Computed values

Crystal & Symmetry & Theory & Vibrational entropy (50 K) [J/(mol K)] & Vibrational entropy (100 K) [J/(mol K)] & Vibrational entropy (200 K) [J/(mol K)] & Vibrational entropy (298 K) [J/(mol K)] & Vibrational entropy (600 K) [J/(mol K)] & Vibrational entropy (1000 K) [J/(mol K)] & observed \\
\hline
3R-NbS2 & R3m & r2SCAN+rVV10 & 4.8 & 17.7 & 48.3 & 72.9 & 121.5 & 159.0 & NbS2 (phase not stated): standard entropy = 71 J/(mol K) (298.15 K) \\
CoSn & P6/mmm & r2SCAN & 6.2 & 22.6 & 49.8 & 68.2 & 102.0 & 127.2 & standard entropy = 71.6 J/(mol K) (298 K) \\